First-principles data

- BaCu2Sb2Se6 (P-1): PET-OMat-S (machine-learned potential) cell volume V 357.3 Å³, number of atoms in the cell 11
- Na2FeO3 (No. 2): r²SCAN cell volume V 129.2 Å³, number of atoms in the cell 12
- tetragonal GeS2 (I-42d): GGA-PBE cell volume V (Z = 4) 300.8 Å³
- KBaSnNbO6 (No. 216): GGA-PBEsol cell volume V 534.5 Å³, number of atoms in the cell 40, volume per atom 13.36 Å³
- MnTe5 (No. 65): GGA-PBEsol (remark: not the ground state) cell volume V (Z = 2) 346.8 Å³
- Ag2HgSiS2Se2 (No. 42): DFT-LDA cell volume V 726.6 Å³, number of formula units Z 4
- Li3CmSe3 (No. 148): r²SCAN cell volume V (hexagonal axes) 961.0 Å³, number of atoms in the cell 42
- PdPt2TeS5 (No. 8): r2SCAN+D3(BJ) cell volume V 355.0 Å³, number of formula units Z 2, volume per atom 19.72 Å³
- Ta2NbNi (No. 123): vdW-DF3-opt1 cell volume V (Z = 1) 63.51 Å³
- LiCuSi2B12 (No. 7): r²SCAN cell volume V (32 atoms) 283.2 Å³
- ScAlIn2O6 (R3): PET-OMAD-S (machine-learned potential) cell volume V (hexagonal axes) 336.8 Å³, number of atoms in the cell 30, volume per atom 11.23 Å³
- Co2AlB2 (Cmmm): GGA-PBE cell volume V (Z = 2) 90.30 Å³, volume per atom 9.030 Å³